Computed values

We ran DFT-r2SCAN on ZnIn2Ga2O7 in P63mc and found that its shear modulus is 71 GPa and its E-modulus is 188 GPa. We ran DFT-r2SCAN on CrFe4Rh5 in P4/mmm and found that its shear modulus is 95.5 GPa, its E-modulus is 248 GPa, its lateral contraction ratio ν is 0.30, its crystallographic density D_x is 9.71 g/cm³, its bulk modulus is 207 GPa and its universal anisotropy is 0.39. When CaAg2Zn10 in Fmmm is calculated with DFT-r2SCAN, the shear modulus is 30.3 GPa, the E-modulus is 80.9 GPa, the lateral contraction ratio ν is 0.34, the crystallographic density D_x is 7.17 g/cm³, the bulk modulus is 82.0 GPa and the universal anisotropy is 1.2. We ran DFT-r2SCAN on RbCrO3Cl in P21/c and found that its shear modulus is 8.2 GPa, its E-modulus is 20.8 GPa, its lateral contraction ratio ν is 0.28, its crystallographic density D_x is 3.00 g/cm³, its bulk modulus is 15.1 GPa and its universal anisotropy is 0.60. When SrAl2Ge2O8 in P-3 is calculated with DFT-r2SCAN, the shear modulus is 37.4 GPa, the E-modulus is 98.7 GPa, the lateral contraction ratio ν is 0.32, the crystallographic density D_x is 3.63 g/cm³, the bulk modulus is 90.2 GPa and the universal anisotropy is 0.22. When Ni6InSi in P4/mmm is calculated with DFT-r2SCAN, the shear modulus is 83.2 GPa, the E-modulus is 219 GPa, the lateral contraction ratio ν is 0.32, the crystallographic density D_x is 8.92 g/cm³, the bulk modulus is 199 GPa and the universal anisotropy is 0.90. When Ru3Os in P63/mmc is calculated with DFT-r2SCAN, the shear modulus is 228 GPa and the E-modulus is 564 GPa. We ran DFT-r2SCAN on Cs4ZnBeSn2Te8 in Cc and found that its shear modulus is 8 GPa and its E-modulus is 21 GPa. When TaO(AsO4) in P4/n is calculated with DFT-r2SCAN, the shear modulus is 66.3 GPa, the E-modulus is 154 GPa, the lateral contraction ratio ν is 0.16, the crystallographic density D_x is 6.43 g/cm³, the bulk modulus is 75.3 GPa and the universal anisotropy is 0.49. We ran DFT-r2SCAN on Zr2Se in P63/mmc and found that its shear modulus is 56 GPa and its E-modulus is 144 GPa. We ran DFT-r2SCAN on LaMg4Ni in Pmma and found that its shear modulus is 18 GPa and its E-modulus is 48 GPa. When Sr2Pb2CuFeO6 in Pnc2 is calculated with r2SCAN+U, the shear modulus is 34.9 GPa, the E-modulus is 91.9 GPa, the lateral contraction ratio ν is 0.32, the crystallographic density D_x is 7.17 g/cm³, the bulk modulus is 82.8 GPa and the universal anisotropy is 0.91.